DFT results

At the r2SCAN + spin-orbit coupling level, PtSnSe₄ (space group No. 12) (remark: The undoped crystal's own electrons and holes change the coefficient by 10 μV/K or more up to 10¹⁹ per cm³ at 900 K, and the second set's often at heavier doping and lower temperature too. Those values hang on the gap, and on giving electrons and holes the same relaxation time. r2SCAN usually makes a gap too narrow. HSE06 gives these bands a gap of 0.99 eV) shows an undoped Seebeck coefficient along the best-conducting direction at 600 K of 362 μV/K, an undoped Seebeck coefficient along the best-conducting direction at 900 K of 253 μV/K, a Seebeck coefficient α without doping (second most conductive axis, T = 600 K) of -393 μV/K, a Seebeck coefficient α without doping (second most conductive axis, T = 900 K) of -216 μV/K, an intrinsic Seebeck coefficient along the least conductive principal axis at 600 K of 21 μV/K and an intrinsic Seebeck coefficient along the least conductive principal axis at 900 K of 34 μV/K. At the r2SCAN + spin-orbit coupling level, CdSnAsP (space group R3m) (remark: The undoped crystal's own electrons and holes change the coefficient by 10 μV/K or more up to 10²⁰ per cm³ at 300 K, up to 10²⁰ at 600 K and up to 10²⁰ at 900 K, and the second set's often at heavier doping and lower temperature too. Those values, of which some even have their sign reversed, hang on the overlap, and on giving electrons and holes the same relaxation time. r2SCAN can close a real gap. HSE06 gives these bands a gap of 0.05 eV) shows a thermoelectric power of the undoped crystal at 300 K of -31 μV/K, a thermoelectric power of the undoped crystal at 600 K of -36 μV/K and a thermoelectric power of the undoped crystal at 900 K of -52 μV/K. At the r2SCAN + spin-orbit coupling level, Ag₃AsO₄ (space group No. 161) (remark: The undoped crystal's own electrons and holes change the coefficient by 10 μV/K or more up to 10¹⁸ per cm³ at 300 K, up to 10²⁰ at 600 K and up to 10²⁰ at 900 K, and the second set's often at heavier doping and lower temperature too. Those values, of which some even have their sign reversed, hang on the gap, and on giving electrons and holes the same relaxation time. r2SCAN usually makes a gap too narrow. HSE06 gives these bands a gap of 1.40 eV) shows a thermoelectric power of the undoped crystal at 300 K of -414 μV/K, a thermoelectric power of the undoped crystal at 600 K of -252 μV/K and a thermoelectric power of the undoped crystal at 900 K of -198 μV/K. At the r2SCAN + spin-orbit coupling level, MgP₂ (space group No. 96) shows a Sa (undoped, 900 K) of -555 μV/K and a thermoelectric power of the undoped crystal parallel to the c axis at 900 K of -256 μV/K. At the r2SCAN + spin-orbit coupling level, KSe₃ (space group No. 5) (remark: The undoped crystal's own electrons and holes change the coefficient by 10 μV/K or more up to 10¹⁸ per cm³ at 600 K and up to 10¹⁹ at 900 K, and the second set's often at heavier doping and lower temperature too. Those values, of which some even have their sign reversed, hang on the gap, and on giving electrons and holes the same relaxation time. r2SCAN usually makes a gap too narrow. HSE06 gives these bands a gap of 1.12 eV) shows an undoped Seebeck coefficient along the best-conducting direction at 300 K of -323 μV/K, an undoped Seebeck coefficient along the best-conducting direction at 600 K of -292 μV/K, an undoped Seebeck coefficient along the best-conducting direction at 900 K of -246 μV/K, a Seebeck coefficient α without doping (second most conductive axis, T = 300 K) of -290 μV/K, a Seebeck coefficient α without doping (second most conductive axis, T = 600 K) of -54 μV/K and a Seebeck coefficient α without doping (second most conductive axis, T = 900 K) of 188 μV/K. According to HSE06 + spin-orbit coupling, Zn2Ge2AsP3 (space group C2) has a thermoelectric power of the undoped crystal at 900 K of -65 μV/K. According to r2SCAN + spin-orbit coupling, VP₂ (space group No. 12) (remark: The undoped crystal's own electrons and holes change the coefficient by 10 μV/K or more up to 10²¹ per cm³ at 300 K, up to 10²¹ at 600 K and up to 10²¹ at 900 K, and the second set's often at heavier doping and lower temperature too. Those values, of which some even have their sign reversed, hang on the overlap, and on giving electrons and holes the same relaxation time. r2SCAN can close a real gap. HSE06 gives these bands no gap) has an intrinsic Seebeck coefficient along the least conductive principal axis at 300 K of 76 μV/K, an intrinsic Seebeck coefficient along the least conductive principal axis at 600 K of 75 μV/K and an intrinsic Seebeck coefficient along the least conductive principal axis at 900 K of 70 μV/K. According to HSE06 + spin-orbit coupling, In₄S₃ (space group No. 58) has a thermoelectric power of the undoped crystal at 600 K of -245 μV/K and a thermoelectric power of the undoped crystal at 900 K of -267 μV/K. At the HSE06 + spin-orbit coupling level, Ca2Zn2As3 (space group C2/m) shows an undoped Seebeck coefficient along the best-conducting direction at 600 K of 166 μV/K, an undoped Seebeck coefficient along the best-conducting direction at 900 K of 164 μV/K, a Seebeck coefficient α without doping (second most conductive axis, T = 600 K) of -336 μV/K, a Seebeck coefficient α without doping (second most conductive axis, T = 900 K) of -197 μV/K, an intrinsic Seebeck coefficient along the least conductive principal axis at 600 K of -244 μV/K and an intrinsic Seebeck coefficient along the least conductive principal axis at 900 K of -118 μV/K. At the HSE06 + spin-orbit coupling level, PbSe (space group No. 63) shows a Sa (undoped, 600 K) of 465 μV/K, a Sa (undoped, 900 K) of 355 μV/K, a b-axis Seebeck coefficient αb (undoped, T = 600 K) of -822 μV/K, a b-axis Seebeck coefficient αb (undoped, T = 900 K) of -647 μV/K, a thermoelectric power of the undoped crystal parallel to the c axis at 600 K of 106 μV/K and a thermoelectric power of the undoped crystal parallel to the c axis at 900 K of 104 μV/K. According to r2SCAN + spin-orbit coupling, BaMg₂Sb₂ (space group No. 164) (remark: The undoped crystal's own electrons and holes change the coefficient by 10 μV/K or more up to 10¹⁸ per cm³ at 900 K, and the second set's often at heavier doping and lower temperature too. Those values hang on the gap, and on giving electrons and holes the same relaxation time. r2SCAN usually makes a gap too narrow. HSE06 gives these bands a gap of 1.14 eV) has a Sa (undoped, 600 K) of -286 μV/K, a Sa (undoped, 900 K) of -234 μV/K, a thermoelectric power of the undoped crystal parallel to the c axis at 600 K of 594 μV/K and a thermoelectric power of the undoped crystal parallel to the c axis at 900 K of 469 μV/K. According to r2SCAN + spin-orbit coupling, Pt2NiGe (space group Fmmm) (remark: The undoped crystal's own electrons and holes change the coefficient by 10 μV/K or more up to 10²¹ per cm³ at 300 K, up to 10²¹ at 600 K and up to 10²¹ at 900 K, and the second set's often at heavier doping and lower temperature too. Those values, of which some even have their sign reversed, hang on the overlap, and on giving electrons and holes the same relaxation time. HSE06 gives these bands no gap) has a thermoelectric power of the undoped crystal parallel to the c axis at 300 K of 36 μV/K, a thermoelectric power of the undoped crystal parallel to the c axis at 600 K of 44 μV/K and a thermoelectric power of the undoped crystal parallel to the c axis at 900 K of 19 μV/K.